Simulation summary

r2SCAN+rVV10 predicts that La4CuTe3 [P2/c, monoclinic] has an electronic density of states at the Fermi level N(E_F) of 0.66 per eV per atom. DFT-r2SCAN predicts that PdGa5 [I4/mcm, tetragonal] has an electronic density of states at the Fermi level N(E_F) of 0.20 per eV per atom.